We ran DFT (r2SCAN) on LaBiO4 (P2_1/c) and found that its electrons per atom (filled shells, Bi 6p) is 1.1, its band centre from the valence band top (filled shells, Bi 6p) is -3.64 eV, its electrons per atom (filled shells, O 2p) is 4.9 and its band centre from the valence band top (filled shells, O 2p) is -1.55 eV. We ran DFT (r2SCAN) on LaNiCu2 (R3m) and found that its electrons per atom (filled shells, Cu 3d) is 9.7 and its band centre from the Fermi level (filled shells, Cu 3d) is -3.21 eV. When ordered BaMg0.5Zn3.5 (P-4m2) is calculated with DFT (r2SCAN), the electrons per atom (filled shells, Ba 5p) is 6.0, the band centre from the Fermi level (filled shells, Ba 5p) is -13.62 eV, the electrons per atom (filled shells, Zn 3d) is 10 and the band centre from the Fermi level (filled shells, Zn 3d) is -7.32 eV. We ran DFT (r2SCAN) on sodium tetratungstate (Na2W4O13) (P-1) and found that its electrons per atom (filled shells, W 5d) is 3.1, its band centre from the valence band top (filled shells, W 5d) is -4.24 eV, its electrons per atom (filled shells, O 2p) is 4.8 and its band centre from the valence band top (filled shells, O 2p) is -2.57 eV. We ran DFT (r2SCAN) on ZrTi2Rh4As4 (Pm) and found that its electrons per atom (filled shells, Zr 4d) is 3.0, its band centre from the Fermi level (filled shells, Zr 4d) is -2.88 eV, its electrons per atom (filled shells, Ti 3d) is 2.9, its band centre from the Fermi level (filled shells, Ti 3d) is -2.03 eV, its electrons per atom (filled shells, Rh 4d) is 8.3 and its band centre from the Fermi level (filled shells, Rh 4d) is -3.06 eV. We ran DFT (r2SCAN) on Co3RhAl4 (P4/mmm) and found that its electrons per atom (filled shells, Co 3d) is 8.1, its band centre from the Fermi level (filled shells, Co 3d) is -1.89 eV, its electrons per atom (filled shells, Rh 4d) is 8.5, its band centre from the Fermi level (filled shells, Rh 4d) is -3.38 eV, its electrons per atom (filled shells, Al 3p) is 2.3 and its band centre from the Fermi level (filled shells, Al 3p) is -4.37 eV. When Ca3Ga5 (Cmcm) is calculated with DFT (r2SCAN), the electrons per atom (filled shells, Ga 4s) is 1.2, the band centre from the Fermi level (filled shells, Ga 4s) is -6.46 eV, the electrons per atom (filled shells, Ga 4p) is 2.6 and the band centre from the Fermi level (filled shells, Ga 4p) is -2.59 eV. When Hg9O2F14 (P-3) is calculated with r2SCAN+rVV10, the electrons per atom (filled shells, Hg 5d) is 9.9, the band centre from the valence band top (filled shells, Hg 5d) is -4.09 eV, the electrons per atom (filled shells, O 2p) is 5.1, the band centre from the valence band top (filled shells, O 2p) is -2.67 eV, the electrons per atom (filled shells, F 2p) is 5.7 and the band centre from the valence band top (filled shells, F 2p) is -2.83 eV. We ran DFT (r2SCAN) on TiVIr2 (P4/mmm) and found that its electrons per atom (filled shells, Ti 3d) is 2.8, its band centre from the Fermi level (filled shells, Ti 3d) is -2.63 eV, its electrons per atom (filled shells, V 3d) is 3.8, its band centre from the Fermi level (filled shells, V 3d) is -2.17 eV, its electrons per atom (filled shells, Ir 5d) is 8.0 and its band centre from the Fermi level (filled shells, Ir 5d) is -3.40 eV. When CaNiZn2 (Cmcm) is calculated with DFT (r2SCAN), the electrons per atom (filled shells, Ni 3d) is 9.2, the band centre from the Fermi level (filled shells, Ni 3d) is -1.67 eV, the electrons per atom (filled shells, Zn 3d) is 10 and the band centre from the Fermi level (filled shells, Zn 3d) is -7.32 eV. We ran DFT (r2SCAN) on Ti2TaZn2 (I4/mmm) and found that its electrons per atom (filled shells, Ti 3d) is 3.0, its band centre from the Fermi level (filled shells, Ti 3d) is -1.41 eV, its electrons per atom (filled shells, Ta 5d) is 4.1, its band centre from the Fermi level (filled shells, Ta 5d) is -1.75 eV, its electrons per atom (filled shells, Zn 3d) is 10 and its band centre from the Fermi level (filled shells, Zn 3d) is -7.62 eV. When C8H8Cl2N2 (P2_1/c) is calculated with r2SCAN+rVV10, the electrons per atom (filled shells, C 2p) is 2.7, the band centre from the valence band top (filled shells, C 2p) is -4.70 eV, the electrons per atom (filled shells, H 1s) is 0.6, the band centre from the valence band top (filled shells, H 1s) is -5.80 eV, the electrons per atom (filled shells, N 2p) is 3.6 and the band centre from the valence band top (filled shells, N 2p) is -6.34 eV. When Ba3BiP (P21/c) is calculated with r2SCAN+rVV10, the electrons per atom (filled shells, Ba 5p) is 6.0, the band centre from the valence band top (filled shells, Ba 5p) is -13.40 eV, the electrons per atom (filled shells, Bi 6s) is 1.8, the band centre from the valence band top (filled shells, Bi 6s) is -9.44 eV, the electrons per atom (filled shells, Bi 6p) is 4.9 and the band centre from the valence band top (filled shells, Bi 6p) is -0.94 eV. We ran r2SCAN+rVV10 on C14H10IN (Cc) and found that its electrons per atom (filled shells, I 5p) is 4.9 and its band centre from the valence band top (filled shells, I 5p) is -2.19 eV. When AuAsOSe (P2_1) is calculated with DFT (r2SCAN), the electrons per atom (filled shells, Au 5d) is 9.6, the band centre from the valence band top (filled shells, Au 5d) is -2.67 eV, the electrons per atom (filled shells, As 4s) is 1.5, the band centre from the valence band top (filled shells, As 4s) is -8.86 eV, the electrons per atom (filled shells, As 4p) is 2.0 and the band centre from the valence band top (filled shells, As 4p) is -4.21 eV. We ran r2SCAN+rVV10 on Ba8RhCu2 (C2/m) and found that its electrons per atom (filled shells, Ba 5p) is 6.0, its band centre from the Fermi level (filled shells, Ba 5p) is -14.38 eV, its electrons per atom (filled shells, Rh 4d) is 9.1, its band centre from the Fermi level (filled shells, Rh 4d) is -2.07 eV, its electrons per atom (filled shells, Cu 3d) is 9.9 and its band centre from the Fermi level (filled shells, Cu 3d) is -2.88 eV.